Computed values

With BEEF-vdW, we obtain for NbPt3 in Pmmn a unit cell volume (8 atoms) of 129.0 Å³.
With DFT (r2SCAN), we obtain for Mg2Zn3Ga in Cm a unit cell volume of 205.6 Å³ and a number of formula units Z of 2.
With DFT (r2SCAN), we obtain for KCu4S3 in P4/mmm a unit cell volume (8 atoms) of 138.3 Å³.
With DFT (r2SCAN), we obtain for ScZrIn6 in P4/mmm a unit cell volume (8 atoms) of 179.9 Å³.
With DFT-PBEsol, we obtain for Mn4Pt5Ni7 in Cmm2 a unit cell volume of 397.2 Å³, a number of atoms in the cell of 32 and a volume per atom of 12.41 Å³.
With hybrid DFT (HSE06), we obtain for Co8P8Te5Se3 in P1 a unit cell volume of 381.2 Å³ and a number of formula units Z of 1.
With SevenNet-l3i5 (machine-learned potential), we obtain for SnGeSi in P-3m1 a unit cell volume of 155.4 Å³ and a number of formula units Z of 2.
With SevenNet-0 (machine-learned potential), we obtain for MgHgF4 in P4/mmm a unit cell volume (6 atoms) of 75.24 Å³ and a volume per atom of 12.54 Å³.